anisotropic Eliashberg theory in r2SCAN predicts that Nb8Fe (Fmmm) has a superconducting transition temperature from anisotropic Eliashberg theory in r2SCAN, including any correction for spin-orbit coupling of 5.1 K.

anisotropic Eliashberg theory in r2SCAN predicts that YSc2Zr2N5 (C2/m) has a superconducting transition temperature from anisotropic Eliashberg theory in r2SCAN, including any correction for spin-orbit coupling of 1.3 K.